Q: What does r2SCAN+rVV10 give for monoclinic Te4 Zr3 (C2/m)?
A: The wavelength (dip in reflectance) is 680 nm and the reflectance (dip in reflectance) is 29 %.

Q: What does r²SCAN give for BeB2C2 (Pmmn) (at 600 K)?
A: The cubic forces at classical thermal displacements percent of harmonic is 15, the four phonon percent of heat carrying phonons scattering is 8 and the tunnelling percent of conductivity is 3.

Task: estimate the HSE result for monoclinic zinc hydrogen sulfate (P2$_1$/c).
Answer: calculated band gap 7.12 eV

Q: What does r2SCAN+U shifted to the HSE06 gap give for Fe3(PO4)2(OH)2 (P21/c)?
A: The refractive index at long wavelengths is 1.91, the electronic permittivity is 3.64, the refractive index at 589 nm is 1.67, the birefringence at long wavelengths is 0.118, the birefringence at 589 nm is 0.432 and the onset of direct absorption at 1 per μm is 1.83 eV.
When it is measured, the refractive index is 1.81 (barbosalite, at 589 nm, mean index, natural mineral, minor Mn).

Task: estimate the r2SCAN+rVV10 result for the HfSi(110) [Pnma]/Ba$_2$ZrO$_4$(001) [I4/mmm] interface (remark: this method failed a lab check: work of separation).
Answer: work of separation 1.29 J/m²

Task: estimate the r²SCAN result for orthorhombic Ru6 Sb1 Sc5 (Immm).
Answer: permittivity at 633 nm (ε1) 8.1 and permittivity at 633 nm (ε2) 14

Q: What does HSE06+SOC give for p-type carriers in monoclinic Ca1 Te4 Y2 (P2/m)?
A: The Seebeck coefficient at 300 K (doping 1e+18 per cm³) is 370 μV/K, the Seebeck coefficient at 300 K (doping 1e+19 per cm³) is 190 μV/K, the Seebeck coefficient at 300 K (doping 1e+20 per cm³) is 87 μV/K and the Seebeck coefficient at 300 K (doping 1e+21 per cm³) is 23 μV/K.

Q: What does r²SCAN give for Ca3Mg4Au4 (Immm)?
A: The unscreened plasma energy of free electrons is 4.04 eV, the least unscreened plasma energy over polarisations is 3.35 eV, the lowest plasmon is 9.31 eV, the plasmonic quality −ε1/ε2 at 633 nm is 1.5, the sunlight absorbed by an opaque piece is 25 % and the daylight through a 10 nm film is 39 %.

Task: estimate the HSE result for CdSc2S4 (Fd-3m) (on the r2SCAN structure).
Answer: calculated band gap 1.97 eV
As measured, it has an optical gap of 2.3 eV (spinel, optical absorption).

Task: estimate the r2SCAN shifted to the HSE06 gap result for triclinic Ag2 F3 H1 (P$\bar{1}$).
Answer: calculated onset above band gap 0.71 eV, onset of direct absorption at 10 per μm 5.03 eV, direct absorption at 589 nm 0.00 per μm and efficiency of an ideal solar cell 0.5 μm thick by direct absorption 2.4 %

Task: estimate the r²SCAN result for orthorhombic Ag1 As1 S1 (Pnma) (at 300 K).
Answer: lattice thermal conductivity (a) 0.62 W/(m K), lattice thermal conductivity (b) 1.6 W/(m K) and lattice thermal conductivity (c) 0.77 W/(m K)

Task: estimate the r²SCAN result for rhombohedral N3 Ti1 V2 (01$\bar{1}$5) (R$\bar{3}$m).
Answer: surface energy 1.68 J/m²

Task: estimate the r2SCAN+SOC result for tetragonal Fe1 Ir2 V1 (P4/mmm).
Answer: orbital moments (spins along c, Fe) 0.064 μB

Q: What does r2SCAN+U give for triclinic B6 La1 Mn1 O18 Sr6 (P$\bar{1}$)?
A: The volume is 12.7 Å³ per atom.

Q: What does r2SCAN+SOC give for electrons as charge carriers in orthorhombic Al2 O5 Sr2 (Ima2)?
A: The Seebeck coefficient at 300 K (doping 1e+18 per cm³) is -402 μV/K, the Seebeck coefficient at 300 K (doping 1e+19 per cm³) is -212 μV/K and the Seebeck coefficient at 300 K (doping 1e+20 per cm³) is -69 μV/K.

Task: estimate the GGA-PBEsol result for a Br-for-Pt substitution in pyrite-type platinum pernitride (1 in 8).
Answer: substitution energy 5.75 eV

Q: What does HSE06+SOC give for electrons as charge carriers in orthorhombic Mg2 O3 Zn1 (Cmc2$_1$)?
A: The Seebeck coefficient at 300 K (doping 1e+18 per cm³) is -356 μV/K, the Seebeck coefficient at 300 K (doping 1e+19 per cm³) is -171 μV/K and the Seebeck coefficient at 300 K (doping 1e+20 per cm³) is -49 μV/K.

Q: What does r2SCAN+rVV10 give for trigonal Ga2 Mg2 S2 Se3 (P$\bar{3}$m1) (at 600 K)?
A: The frequency below which heat is carried in 100 nm grains (50%) is 73 cm-1 and the frequency below which heat is carried in 100 nm grains (90%) is 114 cm-1.

Q: What does r2SCAN+rVV10 give for monoclinic Au2 Te4 Tl2 U1 (C2/m)?
A: The volume is 30.2 Å³ per atom.

Task: estimate the r²SCAN result for amorphous Si68Ca20B12 oxynitride with 60% N (remark: a learned potential made the glass).
Answer: static dielectric constant 9.16

Q: What does r²SCAN give for PbMgF6 (R-3) (at 300 K)?
A: The cubic forces at classical thermal displacements percent of harmonic is 20, the four phonon percent of heat carrying phonons scattering is 11 and the tunnelling percent of conductivity is 6.

Task: estimate the r²SCAN result for tetragonal Mn3 Nb5 (001) (P4/mmm) (terminated by Nb over Mn, Nb and Mn and, on the other side, terminated by Nb over Mn, Nb, Nb, Mn, Nb and Mn).
Answer: mean surface energy 2.77 J/m² and mean tensile surface stress averaged over directions 6.0 N/m

Q: What does r²SCAN give for monoclinic C1 Te3 Ti3 (P2$_1$/m)?
A: The electrons per atom (filled shells, Ti 3d) is 2.8, the band centre from the Fermi level (filled shells, Ti 3d) is -2.36 eV, the electrons per atom (filled shells, C 2p) is 3.4, the band centre from the Fermi level (filled shells, C 2p) is -3.58 eV, the electrons per atom (filled shells, Te 5s) is 1.8 and the band centre from the Fermi level (filled shells, Te 5s) is -11.36 eV.

Q: What does r²SCAN give for Ce4PaO10 (I4/mmm)?
A: The volume is 13.5 Å³ per atom.